Formula & Space group & System & Method & Remark & Result \\
\hline
Y5RuAu4 & P4/mmm & - & r2SCAN meta-GGA & - & states at the Fermi level per eV per atom of its element (Y 4d) 0.61; states at the Fermi level per eV per atom of its element (Ru 4d) 0.46; states at the Fermi level per eV per atom of its element (Au 5d) 0.084 \\
TiTaNbRh & P4mm & (110)-oriented surface, 9.0 Å thick & r2SCAN meta-GGA & - & mean distance to the nearest neighbour 2.673 Å; distance between the film's outermost nuclei 6.882 Å; shortest distance between two atoms 2.566 Å \\
Nb$_2$Pd$_9$Al & P4/mmm & - & r2SCAN meta-GGA & - & states at the Fermi level 0.69 per eV per atom \\
amorphous Hf31Ti27Zr27Y15 oxide & - & - & r²SCAN+rVV10 & a learned potential made the glass & mean Born charge (Hf) 5.09 e; mean Born charge (O) -2.55 e; mean Born charge (Ti) 4.91 e; mean Born charge (Y) 4.04 e; mean Born charge (Zr) 5.28 e \\
Hf$_3$Zr$_3$CrBi$_2$ & P$\bar{6}$2m & - & r²SCAN+SOC & - & magnetic anisotropy energy -0.22 meV per magnetic atom; spin magnetisation 0.15 T \\
SrSbAs & Pm & - & r²SCAN+rVV10 & - & colour CIELAB (L*) 69; colour CIELAB (a*) 4; colour CIELAB (b*) -5; colour CIELAB (C*) 6 \\
wurtzite ZnO & P63mc & Li on Zn's site & HSE06 hybrid DFT & a level of Li_Zn(0) may be missing; Li_Zn probably holds its hole too weakly here; shallow levels aren't counted & highest stable charge 0 e \\
zinc-blende ZnS & F$\bar{4}$3m & Na on the Zn site neighboring Ag on the Zn site ($\mathrm{Na_{Zn}}$–$\mathrm{Ag_{Zn}}$) & HSE06 hybrid DFT & - & binding energy (positive if they attract) (Fermi level at mid-gap) -0.49 eV; binding energy (positive if they attract) (Fermi level at the conduction band's bottom) -0.49 eV; binding energy (positive if they attract) (between neutral defects) 1.00 eV \\